a-Ta₀.₅Nb₀.₃Bi₀.₂O₂.₃ | r2SCAN+rVV10 (remark: a learned potential made the glass; this method failed its lab check; its conductivities tend to be low) | k_AF (T = 600 K): 0.720 W/(m K)
K₂MgBeP₂ [Ibam, No. 72] | r2SCAN+rVV10 shifted to the HSE06 gap | calculated optical absorption onset relative to E_g: 0.40 eV | threshold energy for direct absorption of 10 per micrometer: 3.36 eV | direct contribution to the absorption coefficient at 589 nm: 0.00 per μm | theoretical maximum power conversion efficiency of a 0.5 μm thick solar cell from direct absorption: 7.0 %
IrPdCuGa [F4̄3m, No. 216], +1% biaxial strain in the (001) plane | HSEsol+SOC | cell volume per atom: 13 Å3/atom
NaI(110) (Fm3̄m) covered by Mg₂Si(110) (Fm3̄m), coincidence cell 2 | r2SCAN+rVV10 | work of interfacial separation: 0.390 J/m^2 | smallest cross-interface atomic separation: 2.85 angstrom | interface dipole potential: 0.920 eV
Rb₄AuI₃ [Cmmm, No. 65], at 4 GPa | r2SCAN+D4 | mean electronic dielectric constant ε_∞: 3.259 | long-wavelength index of refraction (isotropic average): 1.805
Ti₂Pt₂InBi [I4̄2d, No. 122], holes | r2SCAN+SOC (remark: The undoped crystal's own electrons and holes change the coefficient by 10 μV/K or more up to 10¹⁸ per cm³ at 600 K and up to 10¹⁹ at 900 K, and the second set's often at heavier doping and lower temperature too. Those values hang on the gap, and on giving electrons and holes the same relaxation time) | maximum power factor divided by relaxation time at 300 K: 11 ×10¹⁰ W/(m K² s) | maximum power factor divided by relaxation time at 600 K: 24 ×10¹⁰ W/(m K² s) | maximum power factor divided by relaxation time at 900 K: 30 ×10¹⁰ W/(m K² s)
NiPt₃Zn₄ [I4/mmm, No. 139] | r2SCAN | DOS at E_F: 0.23 per eV per atom
Ba4SrCa15 [P4/mmm] | r2SCAN | average Bader charge of Ba: 0.63 e | average Bader charge of Sr: 0.89 e | average Bader charge of Ca: -0.23 e
MgMnSn [P4/nmm] | r2SCAN | first-neighbor distance r(Mn–Sn): 2.77 angstrom | first-neighbor distance r(Mg–Sn): 2.92 angstrom
LaNiO3 [Pnma] | r2SCAN | first-neighbor distance r(Ni–O): 1.94 angstrom | first-neighbor distance r(La–O): 2.42 angstrom
RbOH [P21/m] | r2SCAN+SOC | E_g (r2SCAN+SOC): 3.91 eV
HP-clinoenstatite magnesium metasilicate, -2.25% biaxial strain in the (001) plane, other dimensions held | AM05 | calculated E_g^dir: 4.984 eV [lab value: unstrained MgSiO3 (enstatite, Pbca): band gap = 8.8 eV (300 K, normal-incidence specular reflectance)]
Pmc21 AlInN2(010) [wurtzite (10-10)] on Cmcm MgTi2O5(110) | r2SCAN+rVV10 | work of interfacial separation: 2.19 J/m^2 | smallest cross-interface atomic separation: 2.03 angstrom | interface dipole potential: -0.288 eV
Pb₂Nb₂O₃(SeO₃)₄ [C2/c, No. 15] | r2SCAN+D3 | calculated VBM–CBM gap: 3.0 eV [lab value: Pb2Nb2O3(SeO3)4 (monoclinic): band gap = 3.15 eV]
Sr₂P₆O₁₇ [P2₁, No. 4], Vac_{Sr}, site 2a at 0.19 0 0.38 | HSE06 (remark: further charges may be stable) | charge-state transition level (2−/0) referenced to the VBM: 1.71 eV | charge-state transition level (2−/0) under the CBM: 5.77 eV
Zr₅ZnSn₃ [P6₃/mcm, No. 193], Ag_{Zn}, 1 in 4 | HSE03 | density of states N(E) averaged over approximately E_F ± 0.4 eV: 0.630 states/eV per atom
Pd5CuAg4 [P4/mmm] | r2SCAN | ε_2^inter(0.5 eV): 11 | ε_2^inter(0.75 eV): 14 | ε_2^inter(1 eV): 19 | ε_2^inter(1.25 eV): 18 | ε_2^inter(1.5 eV): 17 | ε_2^inter(2 eV): 14
TaMnRuSn [F-43m], 119Sn Mössbauer spectrum | r2SCAN | Sn isomer shift relative to CaSnO₃ or SnO₂: 1.12 mm/s | quadrupole splitting ΔE_Q of Sn: 0.00 mm/s
La₂MoO₆ [P3̄m1, No. 164] | r2SCAN | E_form: -3.0 eV atom⁻¹
Tb₄Fe₃B₆ [C2/m, No. 12] | r2SCAN | average Bader charge of Tb: 1.23 e | average Bader charge of Fe: -0.42 e | average Bader charge of B: -0.61 e
La₃AlO₆ [Cmc2₁, No. 36], Cl_{O}, site 4a at 0 0.45 0.69, in the growth that favours it most | r2SCAN with HSE06 band edges (remark: further charges may be stable) | formation energy in the +1 charge state with the Fermi level at the valence band maximum: -2.43 eV | formation energy in the 0 charge state with the Fermi level at the valence band maximum: 2.52 eV | formation energy in the -1 charge state with the Fermi level at the valence band maximum: 7.40 eV
CdV₂O(PO₄)₂ [Pnma, No. 62] | r2SCAN+U | magnetic ordering (Curie) temperature: 30 K | mean-field ordering temperature: 130 K | θ_CW: 128 K | bandwidth of the spin-wave dispersion: 53 meV | D_sw: 15 meV Å² | exchange stiffness: 0.14 pJ/m
K₅Ge₂Se₅ [P1̄, No. 2], (120) facet | r2SCAN+rVV10 | E_surf: 0.4 J/m^2
zirconium tin carbide MAX phase | r2SCAN | first-neighbor distance r(Zr–C): 2.31 angstrom | first-neighbor distance r(Zr–Sn): 3.10 angstrom